DFT results

YZrP2 (space group P4/mmm) was studied in OFR2, where its conventional cell volume equals 80.06 Å³ and its number of formula units Z equals 1.
Within DFT-PBE, NaNbN2 (space group R-3m) is found to have a unit cell volume (hexagonal axes, Z = 3) of 145.3 Å³.
Ag2CdGeTe4 (space group P-42m) was studied in r2SCAN+rVV10, where its volume of the unit cell (Z = 1) equals 253.6 Å³ and its volume per atom equals 31.70 Å³.
CuPdZnGa (space group F-43m) was studied in DFT-PBEsol, where its unit cell volume (16 atoms) equals 214.2 Å³.
Within DFT-PBEsol, MgHfGa6 (space group P4/mmm) is found to have a volume of the unit cell (Z = 1) of 135.0 Å³.
Within DFT-PBEsol, Cu2HgPbTe4 (space group I-42m) is found to have a volume of the unit cell (16 atoms) of 484.3 Å³ and a volume per atom of 30.27 Å³.
Within r2SCAN+rVV10, InNbS2 (space group P-6m2) is found to have a unit cell volume of 81.68 Å³, a number of atoms in the cell of 4 and a volume per atom of 20.42 Å³.
Within DFT (r2SCAN), CoNi5In2 (space group I4/mmm) is found to have a conventional cell volume of 204.9 Å³ and a number of formula units Z of 2.